{"formula": "SrBi2", "sg": "No. 11", "xc": "r²SCAN+rVV10", "bulk resistivity times mean free path along the axis where the product is largest [×10⁻¹⁶ Ω m²]": 137}
{"formula": "Mg8Pd2Ga", "sg": "Cm", "xc": "DFT-r2SCAN", "bulk resistivity times mean free path along the axis where the product is largest [×10⁻¹⁶ Ω m²]": 22.6}
{"formula": "TiRhPt4", "sg": "No. 12", "xc": "DFT-r2SCAN", "bulk resistivity times mean free path along the axis where the product is largest [×10⁻¹⁶ Ω m²]": 12.2}
{"formula": "Sr6InAl2", "sg": "No. 71", "xc": "DFT-r2SCAN", "bulk resistivity times mean free path along the axis where the product is largest [×10⁻¹⁶ Ω m²]": 86.4, "current spin polarization [%]": 39}
{"formula": "Pd4GaSn2", "sg": "No. 1", "xc": "DFT-r2SCAN", "bulk resistivity times mean free path along the axis where the product is largest [×10⁻¹⁶ Ω m²]": 22.5}
{"formula": "CaPd4Zn2In", "sg": "No. 166", "xc": "DFT-r2SCAN", "bulk resistivity times mean free path along the axis where the product is largest [×10⁻¹⁶ Ω m²]": 12.5}
{"formula": "Hg2Tl7", "sg": "P-3m1", "xc": "DFT-r2SCAN", "bulk resistivity times mean free path along the axis where the product is largest [×10⁻¹⁶ Ω m²]": 16.2}
{"formula": "Ag3GaAl2", "sg": "No. 59", "xc": "DFT-r2SCAN", "bulk resistivity times mean free path along the axis where the product is largest [×10⁻¹⁶ Ω m²]": 16.7}